Simulation summary

Calculations on a (110)-oriented monoclinic InScAg2S4 surface in P2/m, No. 10 (sites: 1) with the study of adsorption in the RPA (on RPBE's orbitals and r²SCAN+rVV10's structures) yield a RPA adsorption energy of CO of -0.42 eV. Calculations on a (110)-oriented tetragonal Sn7Ir5 surface in I4mm, No. 107 with RPA, on RPBE's structures yield a RPA adsorption energy of CO of -1.83 eV.